We ran r²SCAN on imiterite (Ag2HgS2) (P21/c) and found that its formation energy is -0.2 eV per atom.
When Sc2NbCo2 (Immm) is calculated with r²SCAN, the formation energy is -0.1 eV per atom.
When Y2ScRh5Si2 (P4/mbm) is calculated with r²SCAN, the formation energy is -1.1 eV per atom.
When Pt2TeSe (P4/mmm) is calculated with r²SCAN, the formation energy is -0.1 eV per atom.
We ran r²SCAN on SnGeS2 (Pmm2) and found that its formation energy is -0.3 eV per atom.
When BaMg3Ag2 (P6/mmm) is calculated with GGA-PBEsol, the formation energy is -0.2 eV per atom.
We ran r²SCAN on ScGa3O6 (Ia-3) and found that its formation energy is -2.4 eV per atom.
When HfZr2Ti6CN2 (Cm) is calculated with r²SCAN+D3(BJ)-ATM+SOC, the formation energy is -0.9 eV per atom.
When MgZnSe2 (I-42d) is calculated with HSE06, the formation energy is -1.1 eV per atom.
When RbPb2I5 (I4/mcm) is calculated with vdW-DF3-opt2, the formation energy is -0.9 eV per atom.
We ran optB88-vdW on ScPt6Cd (P4/mmm) (remark: doubtful: it includes the strain energy of another functional's geometry) and found that its formation energy is -0.6 eV per atom.
We ran r²SCAN on ScRhGe (Pnma) and found that its formation energy is -1.1 eV per atom.
We ran r²SCAN+rVV10 on C16H8Cl2N6NiO4 (P-1) and found that its formation energy is -0.3 eV per atom.
When Rh3Zn2In (P4/mmm) is calculated with r²SCAN, the formation energy is -0.5 eV per atom.
We ran r²SCAN on VFe5 (Cmmm) (remark: doubtful) and found that its formation energy is -0.1 eV per atom.
When Fr4NaBr5 (I4) is calculated with r²SCAN+rVV10, the formation energy is -1.9 eV per atom.